DFT results

Al2Rb2Si3O10 (space group Fdd2), 300 K by r²SCAN -> median velocity of phonons carrying heat along the best-conducting direction 1.8 km s⁻¹, median relaxation time of heat-carrying phonons along the highest-κ direction 0.90 ps
InBiTe2 (space group R3m) by r2SCAN+SOC (remark: The undoped crystal's own electrons and holes change the coefficient by 10 μV/K or more up to 10²⁰ per cm³ at 300 K, up to 10²⁰ at 600 K and up to 10²⁰ at 900 K, and the second set's often at heavier doping and lower temperature too. Those values hang on the overlap, and on giving electrons and holes the same relaxation time. r2SCAN can close a real gap. HSE06 gives these bands no gap) -> Seebeck coefficient Sa of the undoped material at 300 K 22 uV/K, Seebeck coefficient Sa of the undoped material at 600 K 34 uV/K, Seebeck coefficient Sa of the undoped material at 900 K 27 uV/K, Sc (undoped, 300 K) -5 uV/K, Sc (undoped, 600 K) -2 uV/K